First-principles data

Q: What does G0W0@r²SCAN (with r²SCAN's spin-orbit coupling added) give for indium telluride chloride (Pnnm)?
A: The theoretical minimum direct band gap (G0W0+SOC) is 2.76 eV and the theoretical G₀W₀+SOC gap difference Eg(direct) − Eg(fundamental) is 0.00 eV.

Task: estimate the G0W0@r²SCAN (with r²SCAN's spin-orbit coupling added) result for CsBeH3 (Pmmn).
Answer: theoretical minimum direct band gap (G0W0+SOC) 6.04 eV and theoretical G₀W₀+SOC gap difference Eg(direct) − Eg(fundamental) 0.08 eV

Task: estimate the G0W0@r²SCAN (with r²SCAN's spin-orbit coupling added) result for tetragonal zirconium oxysulfide (P4/nmm).
Answer: theoretical minimum direct band gap (G0W0+SOC) 1.81 eV and theoretical G₀W₀+SOC gap difference Eg(direct) − Eg(fundamental) 0.00 eV

Task: estimate the G0W0@r²SCAN (with r²SCAN's spin-orbit coupling added) result for NaSbP2Se6 (P21).
Answer: theoretical minimum direct band gap (G0W0+SOC) 2.75 eV and theoretical G₀W₀+SOC gap difference Eg(direct) − Eg(fundamental) 0.10 eV

Task: estimate the G0W0@r²SCAN (with r²SCAN's spin-orbit coupling added) result for YBi2O4I (P4/mmm).
Answer: theoretical minimum direct band gap (G0W0+SOC) 2.56 eV and theoretical G₀W₀+SOC gap difference Eg(direct) − Eg(fundamental) 0.27 eV

Q: What does G0W0@r²SCAN (with r²SCAN's spin-orbit coupling added) give for alpha-lead fluoride?
A: The theoretical minimum direct band gap (G0W0+SOC) is 6.63 eV and the theoretical G₀W₀+SOC gap difference Eg(direct) − Eg(fundamental) is 0.31 eV.

Q: What does G0W0@r²SCAN (with r²SCAN's spin-orbit coupling added) give for RbInO2 (R-3m)?
A: The theoretical minimum direct band gap (G0W0+SOC) is 4.36 eV and the theoretical G₀W₀+SOC gap difference Eg(direct) − Eg(fundamental) is 0.17 eV.

Q: What does G0W0@r²SCAN (with r²SCAN's spin-orbit coupling added) give for NaCaYF6 (P3)?
A: The theoretical minimum direct band gap (G0W0+SOC) is 12.13 eV and the theoretical G₀W₀+SOC gap difference Eg(direct) − Eg(fundamental) is 0.00 eV.

Q: What does G0W0@r²SCAN (with r²SCAN's spin-orbit coupling added) give for LiBiSe2 (Fd-3m)?
A: The theoretical minimum direct band gap (G0W0+SOC) is 1.93 eV and the theoretical G₀W₀+SOC gap difference Eg(direct) − Eg(fundamental) is 0.37 eV.

Q: What does G0W0@r²SCAN (with r²SCAN's spin-orbit coupling added) give for BiF3 (P63/mmc)?
A: The theoretical minimum direct band gap (G0W0+SOC) is 6.71 eV and the theoretical G₀W₀+SOC gap difference Eg(direct) − Eg(fundamental) is 0.00 eV.

Task: estimate the G0W0@r²SCAN (with r²SCAN's spin-orbit coupling added) result for LaOI (P4/nmm).
Answer: theoretical minimum direct band gap (G0W0+SOC) 5.82 eV and theoretical G₀W₀+SOC gap difference Eg(direct) − Eg(fundamental) 0.00 eV

Q: What does G0W0@r²SCAN (with r²SCAN's spin-orbit coupling added) give for KYTe2 (R-3m)?
A: The theoretical minimum direct band gap (G0W0+SOC) is 3.36 eV and the theoretical G₀W₀+SOC gap difference Eg(direct) − Eg(fundamental) is 1.01 eV.

Task: estimate the G0W0@r²SCAN (with r²SCAN's spin-orbit coupling added) result for tetragonal bismuth oxybromide (P4/nmm).
Answer: theoretical minimum direct band gap (G0W0+SOC) 3.50 eV and theoretical G₀W₀+SOC gap difference Eg(direct) − Eg(fundamental) 0.34 eV

Q: What does G0W0@r²SCAN give for aluminum oxyhydroxide (P212121)?
A: The theoretical minimum direct band gap (G0W0+SOC) is 9.53 eV and the theoretical G₀W₀+SOC gap difference Eg(direct) − Eg(fundamental) is 0.00 eV.

Q: What does G0W0@r²SCAN (with r²SCAN's spin-orbit coupling added) give for InGaS2 (P63mc)?
A: The theoretical minimum direct band gap (G0W0+SOC) is 2.41 eV and the theoretical G₀W₀+SOC gap difference Eg(direct) − Eg(fundamental) is 0.00 eV.

Task: estimate the G0W0@r²SCAN result for Na5LiB2P4 (P-1).
Answer: theoretical minimum direct band gap (G0W0+SOC) 3.41 eV and theoretical G₀W₀+SOC gap difference Eg(direct) − Eg(fundamental) 0.10 eV

Q: What does G0W0@r²SCAN (with r²SCAN's spin-orbit coupling added) give for HfSiTe4 (Cmc21)?
A: The theoretical minimum direct band gap (G0W0+SOC) is 0.91 eV and the theoretical G₀W₀+SOC gap difference Eg(direct) − Eg(fundamental) is 0.06 eV.

Q: What does G0W0@r²SCAN (with r²SCAN's spin-orbit coupling added) give for CsRbAu2 (R-3m)?
A: The theoretical minimum direct band gap (G0W0+SOC) is 3.84 eV and the theoretical G₀W₀+SOC gap difference Eg(direct) − Eg(fundamental) is 0.02 eV.

Q: What does G0W0@r²SCAN (with r²SCAN's spin-orbit coupling added) give for CsTlF3 (Fm-3m)?
A: The theoretical minimum direct band gap (G0W0+SOC) is 5.37 eV and the theoretical G₀W₀+SOC gap difference Eg(direct) − Eg(fundamental) is 0.63 eV.

Task: estimate the G0W0@r²SCAN (with r²SCAN's spin-orbit coupling added) result for Na2SnTeO6 (P21/c).
Answer: theoretical minimum direct band gap (G0W0+SOC) 3.67 eV and theoretical G₀W₀+SOC gap difference Eg(direct) − Eg(fundamental) 0.00 eV

Task: estimate the G0W0@r²SCAN (with r²SCAN's spin-orbit coupling added) result for Tl3SbS3 (R3m).
Answer: theoretical minimum direct band gap (G0W0+SOC) 1.17 eV and theoretical G₀W₀+SOC gap difference Eg(direct) − Eg(fundamental) 0.09 eV

Q: What does G0W0@r²SCAN (with r²SCAN's spin-orbit coupling added) give for LiAuF4 (C2/c)?
A: The theoretical minimum direct band gap (G0W0+SOC) is 6.29 eV and the theoretical G₀W₀+SOC gap difference Eg(direct) − Eg(fundamental) is 0.01 eV.

Task: estimate the G0W0@r²SCAN (with r²SCAN's spin-orbit coupling added) result for Tl3InCl4 (R-3m).
Answer: theoretical minimum direct band gap (G0W0+SOC) 3.05 eV and theoretical G₀W₀+SOC gap difference Eg(direct) − Eg(fundamental) 0.19 eV

Task: estimate the G0W0@r²SCAN (with r²SCAN's spin-orbit coupling added) result for Ba2Zn3As2O2 (I4/mmm).
Answer: theoretical minimum direct band gap (G0W0+SOC) 1.19 eV and theoretical G₀W₀+SOC gap difference Eg(direct) − Eg(fundamental) 0.04 eV

Task: estimate the G0W0@r²SCAN (with r²SCAN's spin-orbit coupling added) result for LiZn2AlS4 (I-4).
Answer: theoretical minimum direct band gap (G0W0+SOC) 4.69 eV and theoretical G₀W₀+SOC gap difference Eg(direct) − Eg(fundamental) 0.00 eV

Q: What does G0W0@r²SCAN (with r²SCAN's spin-orbit coupling added) give for BaGaSiH (P3m1)?
A: The theoretical minimum direct band gap (G0W0+SOC) is 1.59 eV and the theoretical G₀W₀+SOC gap difference Eg(direct) − Eg(fundamental) is 0.52 eV.

Q: What does G0W0@r²SCAN (with r²SCAN's spin-orbit coupling added) give for Cs2GeTeSe2 (C2/m)?
A: The theoretical minimum direct band gap (G0W0+SOC) is 3.01 eV and the theoretical G₀W₀+SOC gap difference Eg(direct) − Eg(fundamental) is 0.07 eV.

Q: What does G0W0@r²SCAN (with r²SCAN's spin-orbit coupling added) give for KICl4 (I4/mcm)?
A: The theoretical minimum direct band gap (G0W0+SOC) is 4.66 eV and the theoretical G₀W₀+SOC gap difference Eg(direct) − Eg(fundamental) is 0.00 eV.

Q: What does G0W0@r²SCAN (with r²SCAN's spin-orbit coupling added) give for strontium zirconate (Pnma)?
A: The theoretical minimum direct band gap (G0W0+SOC) is 5.96 eV and the theoretical G₀W₀+SOC gap difference Eg(direct) − Eg(fundamental) is 0.03 eV.

Task: estimate the G0W0@r²SCAN (with r²SCAN's spin-orbit coupling added) result for Ca5Sb2O2 (P4/mmm).
Answer: theoretical minimum direct band gap (G0W0+SOC) 1.93 eV and theoretical G₀W₀+SOC gap difference Eg(direct) − Eg(fundamental) 0.00 eV

Task: estimate the G0W0@r²SCAN (with r²SCAN's spin-orbit coupling added) result for ZnTaO3F (Pc).
Answer: theoretical minimum direct band gap (G0W0+SOC) 5.79 eV and theoretical G₀W₀+SOC gap difference Eg(direct) − Eg(fundamental) 0.06 eV